Calculated properties

PBEsol run on UNi5 (space group F-43m), Pd substituting for Ni (16-fold site), 1 in 20 finished: unit cell dimension a = 6.697 angstrom, mean dopant–neighbour distance over the 16 closest atoms = 2.827 angstrom, change in cell volume per atom = 1.135 %